Simulation summary

crystal; space group; functional; result
Sb4SiS7; P-3m1; HSE06+D3; unit-cell volume (12 atoms) 263.2 Å³
LaNi2B2C; I4/mmm; optB86b-vdW; "unit-cell volume 139.4 Å³; number of atoms in the cell 12; volume per atom 11.62 Å³"
BaCdAs2O7; P-1; r2SCAN+rVV10; unit-cell volume (Z = 2) 315.5 Å³
LiCo6P4; P-6m2; r²SCAN; conventional cell volume (11 atoms) 120.1 Å³
LiScSTe; P3m1; r²SCAN; "unit-cell volume 95.87 Å³; number of atoms in the cell 4; volume per atom 23.97 Å³"
CdZn3Se4; Pm; MACE-MPA-0 (machine-learned potential); "unit cell volume 202.3 Å³; number of atoms in the cell 8"
AuGaGeSe4; I-4; MACE-MPA-0 (machine-learned potential); cell volume V (Z = 2) 362.5 Å³
TaWSSe3; Pm; r2SCAN+D3(BJ); "unit cell volume (12 atoms) 248.8 Å³; volume per atom 20.73 Å³"
Pt2SiGe2; Cm; r²SCAN; "cell volume V (20 atoms) 369.8 Å³; volume per atom 18.49 Å³"
K2Li4BiSb; Pmm2; BLYP; volume of the unit cell (8 atoms) 243.0 Å³
Sr2InVO6; Fm-3m; PBE+D2; volume of the unit cell (Z = 4) 508.6 Å³
Ni2NbSb; Fm-3m; r²SCAN; "volume of the conventional unit cell 233.6 Å³; number of atoms in the cell 16"
Cr3Sb2AsO12; Cmmm; r2SCAN+U; conventional cell volume (36 atoms) 374.4 Å³
Ba4AlNbO8; Cmmm; HSE06; "unit cell volume 425.3 Å³; number of formula units Z 2"
LuCuSi; P6_3/mmc; PBEsol; "cell volume V (Z = 2) 101.3 Å³; volume per atom 16.89 Å³"
Sc11In9Ga4; Cmmm; r²SCAN; "volume of the conventional unit cell 1016 Å³; number of atoms in the cell 48; volume per atom 21.17 Å³"
TaGe; P6_3/mmc; PBEsol; "cell volume 86.26 Å³; number of atoms in the cell 4"
Y2Pd4ZnGe3; P-4m2; r²SCAN; cell volume V (10 atoms) 181.5 Å³
Cu2HgSnS4; C2; PBEsol; unit cell volume (Z = 2) 334.0 Å³
PbSiC2; R3m; PBE; "unit cell volume (hexagonal axes) 172.0 Å³; number of atoms in the cell 12; volume per atom 14.33 Å³"
Cu2C4N2H4SI2; P-1; r2SCAN+rVV10; "unit cell volume 446.4 Å³; number of formula units Z 2"
Fe3Co4Ge; P4/mmm; HSE06; "cell volume 94.36 Å³; number of atoms in the cell 8"
NaSc3(H2PO3)6(HPO3)2; P-1; r2SCAN+rVV10; "volume of the unit cell 556.5 Å³; number of formula units Z 1"
NaGe2; P-3m1; WC; "unit-cell volume (Z = 1) 71.27 Å³; volume per atom 23.76 Å³"